First-principles data

[DFT (r2SCAN)] B1 O2 Te1 Y1 in Cmc21 (remark: signs depend on the cell's orientation): purely electronic Pockels coefficient r51 = -0.26 pm/V, purely electronic Pockels coefficient r13 = -0.20 pm/V, purely electronic Pockels coefficient r33 = 0.17 pm/V, purely electronic Pockels coefficient r42 = -0.24 pm/V, purely electronic Pockels coefficient r23 = -0.30 pm/V
[DFT (r2SCAN)] Cd1 Ga4 P4 S1 in R3m (remark: signs depend on the cell's orientation): purely electronic Pockels coefficient r33 = -2.79 pm/V, purely electronic Pockels coefficient r22 = 1.75 pm/V, purely electronic Pockels coefficient r51 = 1.24 pm/V, purely electronic Pockels coefficient r13 = 1.23 pm/V